Calculated properties

| Compound | Space group | Method | Result |
|---|---|---|---|
| monoclinic sodium gallium tungsten oxide NaGaWO5 | C2/c, #15 | r²SCAN with spin–orbit coupling | VB spin splitting 0.00 meV; linear-in-k valence-band spin-splitting parameter 0.00 eV Å; SOC-induced conduction-band spin splitting 0.00 meV; k-linear conduction-band spin-splitting coefficient 0.00 eV Å |
| monoclinic potassium technetium oxide K5TcO6 | C2/m, #12 | r²SCAN with spin–orbit coupling | VB spin splitting 0.00 meV; linear-in-k valence-band spin-splitting parameter 0.00 eV Å; SOC-induced conduction-band spin splitting 0.00 meV; k-linear conduction-band spin-splitting coefficient 0.00 eV Å |
| tetragonal Cu2BrCl | I-42d, #122 | r²SCAN with spin–orbit coupling | VB spin splitting 0.00 meV; SOC-induced conduction-band spin splitting 0.00 meV |
| monoclinic LiAgV2O4F4 | P2/c, #13 | r²SCAN with spin–orbit coupling | VB spin splitting 0.00 meV; linear-in-k valence-band spin-splitting parameter 0.00 eV Å; SOC-induced conduction-band spin splitting 0.00 meV; k-linear conduction-band spin-splitting coefficient 0.00 eV Å |